When rhombohedral palladium monotelluride (PdTe) (space group R3m, #160) is calculated with r2SCAN, the hyperbolic bandwidth is 0.00 eV and the mean imaginary part of the interband dielectric function from 800 to 2500 nm is 35. We ran r2SCAN on the rhombohedral GdCuO$_2$ (01$\bar{1}$2) surface (space group R$\bar{3}$m, #166) (terminated by O over GdCu) and found that its calculated surface electronic gap is 2.71 eV. We ran r2SCAN+U on tetragonal BaAu$_2$O$_4$ (space group I4$_1$/a, #88) and found that its shear modulus G is 34 GPa and its modulus of elasticity in tension is 92 GPa. When hexagonal PrCuPb (space group P6$_3$/mmc, #194) is calculated with r2SCAN, the electronic density of states at the Fermi level N(E$_F$) is 0.24 per eV per atom. When triclinic HgHBr (space group P1, #1) (lattice parameters set to HgHI values) is calculated with rVV10, the min. optical phonon freq. at Γ (imag. as negative) is -28.39 1/cm. We ran HSE06 on tetragonal B$_7$NSb$_6$ (space group I$\bar{4}$m2, #119) and found that its V/N is 16.0 Å³/atom. When orthorhombic Th$_3$Pt$_4$Zn$_4$ (space group Immm, #71) is calculated with r2SCAN+rVV10, the V/N is 19.6 Å³/atom. We ran r2SCAN on orthorhombic Hf$_2$Zn$_3$In$_3$ (space group Pmmm, #47) and found that its real part of the dielectric constant at a wavelength of 633 nm is 10 and its imaginary part of the dielectric function at 633 nm is 29. When tetragonal CaCu$_9$Sn$_4$ (space group I4/mcm, #140) is calculated with r2SCAN, the B$_0$ is 105 GPa. We ran r2SCAN on monoclinic Ag$_3$Zn$_8$ (space group C2/m, #12) and found that its reflectance (λ = 450 nm) is 76 %, its reflectance (λ = 550 nm) is 77 %, its reflectance (λ = 633 nm) is 78 % and its reflectance (λ = 650 nm) is 78 %. When orthorhombic VNi$_2$B$_4$ (space group Immm, #71) is calculated with r2SCAN, the electric field gradient V$_{zz}$ at V is 1.28 ×10²¹ V/m², the asymmetry parameter η of the V EFG tensor is 0.87, the absolute value of eQV_zz/h at the vanadium nucleus is 1.60 MHz, the V NQR frequency ν$_{NQR}$ (highest line) is 0.316 MHz, the electric field gradient V$_{zz}$ at Ni is 3.68 ×10²¹ V/m² and the asymmetry parameter η of the Ni EFG tensor is 0.65. We ran r2SCAN+rVV10 on Rb2NaTlAs2 (space group Ibam) and found that its electric field gradient V$_{zz}$ at Rb is -2.54 ×10²¹ V/m², its asymmetry parameter η of the Rb EFG tensor is 0.22, its absolute value of eQV_zz/h at the rubidium nucleus is 8.21 MHz, its Rb NQR frequency ν$_{NQR}$ (highest line) is 4.14 MHz, its electric field gradient V$_{zz}$ at Na is 0.68 ×10²¹ V/m² and its asymmetry parameter η of the Na EFG tensor is 0.34. When hexagonal CuLaPd (space group P$\bar{6}$2m, #189) is calculated with r2SCAN, the electronic density of states near the Fermi level (within about 0.2 eV) is 0.502 states/eV per atom. We ran r2SCAN+rVV10 on triclinic RbSb$_2$Se$_4$ (space group P$\bar{1}$, #2) and found that its E_above_hull is 0.0 meV per atom, its E$_{coh}$ per atom is 3.05 eV atom⁻¹, its ρ$_{calc}$ is 5.12 g/cm³ and its ΔE$_f$ with SOC is -0.586 eV atom⁻¹. We ran r2SCAN on tetragonal cerium(IV) silicate (CeSiO$_4$) (space group I4$_1$/amd, #141) (300 K) and found that its intragrain lattice thermal conductivity along a for a grain size of 100 nm is 6.9 W/mK, its b-axis lattice thermal conductivity of a single 100 nm grain is 6.9 W/mK and its intragranular κ$_{lat}$ along the c axis (grain size 100 nm) is 8.2 W/mK. We ran r2SCAN+U+rVV10 on monoclinic K$_2$Cu$_2$MnBr$_6$ (space group C2/m, #12) and found that its E_above_hull is 67 meV per atom and its ρ$_{calc}$ is 3.94 g/cm³.